First-principles data

Formula	Space group	Method	Hole density of states mass [m_e]	Effective density of valence states at 300 K [per cm³]	Distance to the next valence band [eV]
monoclinic CH2HgN5	No. 14	r²SCAN+rVV10	2.0	7.2e+19	0.16